Simulation summary

With DFT (r2SCAN), we obtain for Ta3W [P4/mmm] an interband imaginary permittivity ε″ at 0.5 eV of 44, an interband imaginary permittivity ε″ at 0.75 eV of 13, an interband imaginary permittivity ε″ at 1 eV of 7.4, an interband imaginary permittivity ε″ at 1.25 eV of 6.8, an interband imaginary permittivity ε″ at 1.5 eV of 8.2 and an interband imaginary permittivity ε″ at 2 eV of 12.

With DFT (r2SCAN), we obtain for Ag2Zn2ThSiO4(AsO4)2 [C2/c] a formation enthalpy of -1.90 eV/atom.

With r2SCAN with HSE06 band edges, we obtain for Ga vacancy in orthorhombic LaGaO3 [Pnma] (in the growth that favours it most) (remark: further charges may be stable) a defect formation energy of the +1 charge state for EF at the valence band edge of 3.98 eV, a defect formation energy of the -1 charge state for EF at the valence band edge of 6.58 eV, a defect formation energy of the -2 charge state for EF at the valence band edge of 7.72 eV and a defect formation energy of the -3 charge state for EF at the valence band edge of 9.06 eV.

Calculations on SrAg6In6 [Immm] with DFT (r2SCAN) yield a σ_abs/V for a small spherical nanoparticle in water at λ = 400–700 nm of 13 μm²/μm³ and a σ_abs/V for a small spherical nanoparticle in water at λ = 700–1350 nm of 2.8 μm²/μm³.